[r2SCAN meta-GGA] Zr3TaMo4C8 (P63/mmc): cell volume = 359.4 Å³, number of atoms in the cell = 32, volume per atom = 11.23 Å³
[HSE06 hybrid DFT] As2CoO6 (P-31m) (remark: not the ground state): cell volume = 89.14 Å³, number of atoms in the cell = 9, volume per atom = 9.905 Å³
[r2SCAN meta-GGA] CuIn2NaSe4 (C2): cell volume = 437.2 Å³, number of formula units Z = 2
[r2SCAN meta-GGA] Al3Co2Os (P-3m1): cell volume = 72.78 Å³, number of atoms in the cell = 6
[N12] GaNTi2 (R-3m): cell volume (hexagonal axes) = 151.6 Å³, number of atoms in the cell = 12
[r2SCAN+rVV10] ClO3F (R3m): cell volume (hexagonal axes, 15 atoms) = 235.8 Å³
[r2SCAN meta-GGA] Cu2STe (Cmc2_1): cell volume = 331.0 Å³, number of formula units Z = 4
[GFN1-xTB (tight binding)] GeSi3 (P3m1): cell volume = 180.3 Å³, number of formula units Z = 2
[DFT (PBEsol)] RuRh2Co (P4/mmm): cell volume = 51.13 Å³, number of formula units Z = 1
[r2SCAN meta-GGA] Mn4O19Rh6 (P-1): cell volume (58 atoms) = 577.7 Å³
[r2SCAN+rVV10] Nb3O24P6Sc (R3): cell volume (hexagonal axes) = 1444 Å³, number of formula units Z = 3
[vdW-DF2] Se2SnZn (P6_3mc): cell volume = 257.2 Å³, number of atoms in the cell = 8